Simulation summary

[PBEsol] Ba8La (I4/mmm): unit cell volume (Z = 2) = 967.4 Å³
[PBE+D3(BJ)] Cd₃MgS₂Se₂ (Amm2): unit-cell volume = 417.4 Å³, number of atoms in the cell = 16
[MACE-MPA-0 (machine-learned potential)] Al₅Cu₃ (Pm): conventional cell volume (8 atoms) = 114.3 Å³
[r²SCAN] KCdAs (P63/mmc): conventional cell volume = 178.1 Å³, number of formula units Z = 2
[PBE] Hf2Ge (I4/mcm): unit-cell volume = 233.9 Å³, number of formula units Z = 4, volume per atom = 19.49 Å³
[HSE06+D3] Mo8ClF47 (I4mm): volume of the conventional unit cell (Z = 2) = 2047 Å³, volume per atom = 18.28 Å³
[PBE+D3(BJ)] VMo₃S₈ (Pmm2): unit cell volume (12 atoms) = 203.8 Å³
[PBE] Pt₂BiO₄ (I4₁/a): volume of the conventional unit cell = 368.2 Å³, number of atoms in the cell = 28